Sr4Rh7P6 (space group Im-3m) by r2SCAN meta-GGA => unit-cell volume (34 atoms) 603.5 Å³
Al7N5P2 (space group R3m) by PET-OMat-S (machine-learned potential) => unit cell volume (hexagonal axes) 544.0 Å³, number of atoms in the cell 42, volume per atom 12.95 Å³
AlCl3 (space group C2/m) by HSE06 hybrid DFT => unit cell volume 416.2 Å³, number of atoms in the cell 16
InB3AsBi3 (space group Amm2) by DFT (PBEsol) => volume of the unit cell 358.6 Å³, number of atoms in the cell 16, volume per atom 22.41 Å³
mercury(II) sulfide (HgS) (space group P63mc) by PET-MAD-S 1.6 (machine-learned potential) => conventional cell volume (Z = 6) 313.7 Å³
Cd5S2Se3 (space group Cm) by DFT (PBEsol) => unit-cell volume 536.1 Å³, number of formula units Z 2, volume per atom 26.80 Å³
D019 yttrium trialuminide by B3LYP => unit cell volume 162.0 Å³, number of formula units Z 2
CsMnSb (space group P4/nmm) by DFT (PBE) => cell volume 209.4 Å³, number of atoms in the cell 6, volume per atom 34.90 Å³
HfScTa4 (space group F-43m) by BEEF-vdW => unit cell volume (Z = 4) 491.3 Å³
Zr3S4Se2 (space group C2/m) by r²SCAN+D3(BJ) => volume of the unit cell 427.0 Å³, number of atoms in the cell 18
spinel MnCr2S4 (space group Fd-3m) by DFT (PBE) (remark: not the ground state) => unit cell volume (Z = 8) 1037 Å³, volume per atom 18.53 Å³
Zr3Ta2AlC2 (space group P3m1) by r2SCAN meta-GGA => volume of the conventional unit cell (Z = 1) 132.7 Å³
Cd3Zn2Se3TeS (space group Cm) by Stillinger-Weber (force field) => unit cell volume 521.5 Å³, number of atoms in the cell 20
rocksalt tantalum(IV) carbide (space group Fm-3m) by SevenNet-l3i5 (machine-learned potential) => cell volume V (8 atoms) 90.00 Å³
Sc2MgZrO (space group P4/mmm) by r2SCAN meta-GGA => cell volume (5 atoms) 89.70 Å³
SnSSe (space group P-3m1) by optB88-vdW => unit cell volume (Z = 2) 152.7 Å³
AuPdIn8 (space group C222) by DFT (PBE) => volume of the unit cell 502.2 Å³, number of formula units Z 2
δ′-LiAl3 (space group Pm-3m) by DFT (PBE) => conventional cell volume (Z = 1) 65.19 Å³
In3GaAlN5 (space group Cm) by DFT (PBEsol) => unit-cell volume 269.7 Å³, number of atoms in the cell 20
W4NbC5 (space group I4/mmm) by DFT (PBE) => volume of the conventional unit cell (20 atoms) 213.2 Å³, volume per atom 10.66 Å³
rocksalt strontium monotelluride by PBE+D3 => unit-cell volume (8 atoms) 295.1 Å³
Cu3Sn (space group P63/mmc) by r2SCAN meta-GGA => cell volume 112.4 Å³, number of formula units Z 2
PbSn2O3 (space group P21/m) by DFT (PBEsol) => unit cell volume 218.4 Å³, number of atoms in the cell 12, volume per atom 18.20 Å³
Pd4NiPt4 (space group I4/mmm) by DFT (PBEsol) => unit cell volume 258.4 Å³, number of formula units Z 2, volume per atom 14.36 Å³